First-principles data

Within MACE-MPA-0 (machine-learned potential), NbIr8 (space group I4/mmm) is found to have a unit cell volume of 266.9 Å³, a number of atoms in the cell of 18 and a volume per atom of 14.83 Å³.
SnGe4Pb (space group C2) was studied in DFT (PBEsol), where its unit cell volume (24 atoms) equals 563.6 Å³.
rhombohedral Ru1 Si2 Zr1 (space group R-3m, no. 166) was studied in HSE06 hybrid DFT, where its unit cell volume (hexagonal axes, Z = 3) equals 186.3 Å³.
α-quartz GeO2 (space group P3_121, no. 152) was studied in WC, where its unit cell volume equals 119.9 Å³ and its number of atoms in the cell equals 9.